{"compound": "CrMo2Se4S2", "space_group": "Pc", "system": "at 600 K", "method": "r2SCAN+rVV10", "median velocity of phonons carrying heat along the worst-conducting direction [km/s]": 1.4, "median lifetime of heat-carrying phonons along the direction of lowest thermal conductivity [ps]": 64}
{"compound": "Er₂BaSe₄", "space_group": "Pnma", "system": "evaluated at temperature T = 300 K", "method": "r2SCAN+rVV10", "median group velocity of heat-carrying phonons along the direction of highest thermal conductivity [km/s]": 1.3, "median τ of heat-carrying phonons along the κ_max direction [ps]": 11}
{"compound": "CaCuO2", "space_group": "Cmcm", "system": "at 600 K", "method": "r²SCAN", "median velocity of phonons carrying heat along the worst-conducting direction [km/s]": 2.3, "median lifetime of heat-carrying phonons along the direction of lowest thermal conductivity [ps]": 1.6}
{"compound": "CuH₂Se₂O₆", "space_group": "P2₁/c", "system": "evaluated at temperature T = 300 K", "method": "r2SCAN+rVV10", "median velocity of phonons carrying heat along the worst-conducting direction [km/s]": 1.5}
{"compound": "post-perovskite SnCaO₃", "system": "evaluated at temperature T = 300 K", "method": "r²SCAN", "median group velocity of heat-carrying phonons along the direction of highest thermal conductivity [km/s]": 3.5, "median τ of heat-carrying phonons along the κ_max direction [ps]": 5.4}
{"compound": "1T''-NbTe₂", "system": "evaluated at temperature T = 600 K", "method": "r2SCAN+rVV10", "median group velocity of heat-carrying phonons along the direction of highest thermal conductivity [km/s]": 1.7, "median τ of heat-carrying phonons along the κ_max direction [ps]": 12}
{"compound": "YAu2(SO4)4", "space_group": "C2/m", "system": "at 600 K", "method": "r²SCAN", "median velocity of phonons carrying heat along the worst-conducting direction [km/s]": 1.6, "median lifetime of heat-carrying phonons along the direction of lowest thermal conductivity [ps]": 3.7}
{"compound": "BaCo(SO4)2", "space_group": "P-1", "system": "at 300 K", "method": "r2SCAN+U", "median phonon group velocity (heat-carrying modes) [km/s]": 2.1}
{"compound": "sillimanite (Al2SiO5)", "space_group": "Pnma", "system": "at 300 K", "method": "r²SCAN", "median group velocity of heat-carrying phonons along the direction of highest thermal conductivity [km/s]": 3.8, "median τ of heat-carrying phonons along the κ_max direction [ps]": 9.3}
{"compound": "FeMgP₄O₁₂", "space_group": "C2/c", "system": "evaluated at temperature T = 600 K", "method": "r2SCAN+U", "median phonon group velocity (heat-carrying modes) [km/s]": 2.7}
{"compound": "YbBi2O4Cl", "space_group": "P4/mmm", "system": "at 600 K", "method": "r²SCAN", "median group velocity of heat-carrying phonons along the direction of highest thermal conductivity [km/s]": 2.0, "median τ of heat-carrying phonons along the κ_max direction [ps]": 5.0}